DFT results

With r²SCAN, harmonic, we obtain for Cu2SnTe3 [Imm2] a single-axis r.m.s. atomic displacement √⟨u²⟩ of Sn at T = 298 K (r2SCAN meta-GGA) of 0.1112 Å.